{"formula": "orthorhombic Ba2GaSbS5", "sg": "Pnma", "xc": "r²SCAN and r²SCAN+rVV10", "high-frequency dielectric constant": 5.62, "ε0 − ε∞": 6.35, "index of refraction": 2.37, "birefringence Δn": 0.088, "electronic zero-frequency reflectivity R(0)": 0.165, "high-frequency polarizability α∞ [Å³ per formula unit]": 34.9}
{"formula": "trigonal LaScIr2Ga2", "sg": "P-3m1", "xc": "r2SCAN meta-GGA", "minimum Ir–Ga interatomic distance [Å]": 2.52, "minimum Sc–Ga interatomic distance [Å]": 2.87, "minimum La–Ir interatomic distance [Å]": 3.30}
{"formula": "monoclinic LiTl2PaS4", "sg": "P2/m", "xc": "r²SCAN+rVV10 shifted to the HSE06 gap", "n (λ = 589 nm, E at 32° to a)": 2.73, "index of refraction along b at a wavelength of 589 nm": 2.83, "refractive index (589 nm, 15° from c)": 3.10}
{"formula": "monoclinic Cd6ZnSb2Te4", "sg": "P2_1/c", "xc": "r²SCAN+rVV10", "volume [Å^3/atom]": 31.7}
{"formula": "Mg3Hg2Te5", "sg": "R3m", "case": "at 1 GPa", "xc": "HSE06 hybrid DFT", "calculated minimum direct energy gap [eV]": 1.259}
{"formula": "tetragonal NpNiSi3", "sg": "I4mm", "xc": "r2SCAN meta-GGA", "unscreened Drude plasma frequency ħω_p [eV]": 3.99, "unscreened plasma energy (minimum over polarisation directions) [eV]": 2.52, "first (lowest) plasmon energy [eV]": 17.16, "solar absorptance of an opaque sample [%]": 44, "visible light transmission (VLT) through a 10 nm film [%]": 19, "bandwidth of hyperbolic dispersion [eV]": 0.00}
{"formula": "Na3Sb(0001)/SiC2N4(111) interface", "xc": "r²SCAN+rVV10 with HSE06 band edges", "valence band lineup (Na3Sb measured from SiC2N4) [eV]": 3.45, "conduction band lineup (Na3Sb measured from SiC2N4) [eV]": -1.23}
{"formula": "InSe2", "case": "neutral vacancy on the selenium sublattice (next to 3 In) in a sheet, 24-atom supercell, In-rich conditions", "xc": "SevenNet-l3i5 (machine-learned potential)", "defect formation energy [eV]": 0.32}
{"formula": "orthorhombic Fe2Ni5Ga", "sg": "Fmmm", "xc": "r2SCAN meta-GGA", "Im ε_inter at ħω = 3 eV": 13, "Im ε_inter at ħω = 5 eV": 5.7}
{"formula": "orthorhombic Y2O2(CO3)", "sg": "Cmcm", "xc": "r2SCAN meta-GGA", "centroid of the Y-projected phonon DOS [cm-1]": 187, "centroid of the C-projected phonon DOS [cm-1]": 1021, "centroid of the O-projected phonon DOS [cm-1]": 478}
{"formula": "cubic Cu3Ga", "sg": "Fm-3m", "xc": "PET-OMat-S (machine-learned potential)", "softest optical mode frequency at q = 0 (negative if unstable) [cm-1]": 146.6}
{"formula": "tetragonal Rb2TlScCl6", "sg": "P4/mmm", "xc": "PET-OMat-S (machine-learned potential)", "E_form [eV/atom]": -1.86}